* BiSbTe3 (R3m, No. 160): r²SCAN+rVV10 lowest optical vibration 42 cm⁻¹, highest vibration at Γ, with the longitudinal shift 166 cm⁻¹